Crystal & Symmetry & Method & ΔEf [eV per atom] & expt. \\
\hline
Cu6 S4 Tl1 & I4/mmm & r²SCAN & -0.26 & - \\
As2 Ni7 Sb2 Zn1 & I4/mmm & r²SCAN & -0.16 & - \\
Ca3 O6 Rh1 & Fm-3m & r²SCAN & -2.03 & - \\
Ba2 Bi2 Pb1 & Cmc2_1 & PET-OMat-S (machine-learned potential) & -0.66 & - \\
Pd1 Te1 Tl1 & Pnma & r²SCAN & -0.30 & - \\
In2 Mg1 Si1 Sn2 & Ibam & PBEsol & 0.08 & - \\
Ca1 N6 & Fddd & LDA & -0.63 & formation enthalpy 3.5 kcal/mol (298 K) \\
Ge1 Hg1 Se4 Sr1 & Ama2 & r2SCAN+rVV10 & -0.91 & - \\
ErCoGe & P63mc & r²SCAN & -0.60 & - \\
Ag1 Rb1 Se1 & P6_3/mmc & PET-OMat-S+D3(BJ) (machine-learned potential) & -0.66 & - \\
La2PdAg2Bi4 & Amm2 & r2SCAN+rVV10 & -0.64 & - \\
ordered Al2Te0.5S1.5Se & Cm & PET-MAD-S 1.6 (machine-learned potential) & -1.04 & - \\